Formula	Symmetry	Functional	Unit cell volume (8 atoms) [Å³]
α-Sn	No. 227	optB88-vdW	292.5